First-principles data

MgMn$_2$Ni$_9$ (P4/mmm, #123) by r2SCAN -> width of the energy range where the principal components of Re ε differ in sign 0.00 eV, absorptive part ε$_2$ of the interband dielectric function averaged from 800 to 2500 nm 37